Calculated properties

1. AlInP2 [P-4m2, No. 115]: PBEsol unit cell volume 91.01 Å³, number of formula units Z 1
2. Li2CaI4 [C2/m, No. 12]: r2SCAN volume of the conventional unit cell 517.4 Å³, number of formula units Z 2, volume per atom 36.96 Å³
3. HfGe2SiO8 [Cmm2, No. 35]: PET-MAD-S 1.6 (machine-learned potential) unit cell volume (Z = 2) 233.2 Å³, volume per atom 9.716 Å³
4. In4Se3S [Pm-3m, No. 221]: LDA volume of the conventional unit cell 186.9 Å³, number of formula units Z 1
5. LaScTa2O8 [I-4, No. 82]: PBE unit cell volume (24 atoms) 306.1 Å³, volume per atom 12.76 Å³
6. CaScO(BO3) [Pnma]: r2SCAN cell volume 322.8 Å³, number of atoms in the cell 28
7. Cs2RbNiCl6 [Fm-3m]: r2SCAN+U+rVV10 unit-cell volume (40 atoms) 1217 Å³, volume per atom 30.42 Å³
8. Sc2(CN2)3 [R-3c, No. 167]: r2SCAN unit cell volume (hexagonal axes) 890.3 Å³, number of formula units Z 6, volume per atom 13.49 Å³
9. Zr5NO2 [C2/c]: PBEsol unit cell volume 468.6 Å³, number of formula units Z 4
10. tetragonal SiS2 [I-42d, No. 122]: PET-OMAD-S (machine-learned potential) unit cell volume (Z = 4) 261.2 Å³, volume per atom 21.77 Å³
11. WSSe [P-6m2, No. 187]: PBE+D3(BJ) unit-cell volume 222.6 Å³, number of atoms in the cell 12
12. Zn5S4Te [Imm2]: r2SCAN volume of the unit cell 423.2 Å³, number of formula units Z 2
13. Ta2Se5 [Pmm2, No. 25]: MACE-MPA-0 (machine-learned potential) volume of the conventional unit cell 370.1 Å³, number of formula units Z 2
14. Fe4RhPd2Ni [P4/mmm, No. 123]: PBEsol cell volume V (8 atoms) 100.0 Å³
15. BaI4 [P-1, No. 2]: PET-OMAD-S (machine-learned potential) volume of the unit cell 453.8 Å³, number of atoms in the cell 10
16. Co7Pt [P4/mmm, No. 123]: r2SCAN cell volume (8 atoms) 92.16 Å³
17. antifluorite Rb2O: r2SCAN unit-cell volume 307.4 Å³, number of atoms in the cell 12
18. RuWBr6 [P-31m, No. 162]: r2SCAN+U+rVV10 volume of the unit cell (8 atoms) 221.3 Å³
19. Sr4Ga3Si [Pmm2, No. 25]: PET-MAD-S 1.6 (machine-learned potential) volume of the conventional unit cell (Z = 1) 241.5 Å³
20. KZrS2 [R-3m, No. 166]: PBE unit-cell volume (hexagonal axes) 272.3 Å³, number of atoms in the cell 12, volume per atom 22.69 Å³
21. CrB-type YGe: rSCAN volume of the conventional unit cell 181.5 Å³, number of atoms in the cell 8
22. fcc Ca [Fm-3m]: WC cell volume V (4 atoms) 158.3 Å³, volume per atom 39.56 Å³
23. Pb2SSe [P3m1, No. 156]: r2SCAN unit cell volume 136.8 Å³, number of formula units Z 1, volume per atom 34.20 Å³
24. hexagonal K3Bi [P63/mmc, No. 194]: r2SCAN unit-cell volume (Z = 2) 345.3 Å³
25. C14 Laves phase CaCd2: r2SCAN cell volume 298.7 Å³, number of atoms in the cell 12
26. ZrNi2As2 [P-3m1, No. 164]: LDA unit cell volume 77.11 Å³, number of atoms in the cell 5
27. ordered BaAgP0.5As0.5 [P-6m2, No. 187]: SevenNet-0 (machine-learned potential) cell volume V 166.9 Å³, number of atoms in the cell 6, volume per atom 27.81 Å³
28. InAl5As6 [C222, No. 21]: optPBE-vdW cell volume V (24 atoms) 591.3 Å³
29. Mg2Hg5Se2Te5 [R3m, No. 160]: PET-OMat-S (machine-learned potential) cell volume V (hexagonal axes) 1434 Å³, number of formula units Z 3
30. GdPtSn2 [P4/mmm, No. 123]: PBEsol unit-cell volume (4 atoms) 85.85 Å³
31. Hf2CrIn [Cmmm, No. 65]: PBEsol unit cell volume (8 atoms) 148.3 Å³
32. GaAlN2 [P3m1]: r2SCAN conventional cell volume 43.58 Å³, number of formula units Z 1, volume per atom 10.89 Å³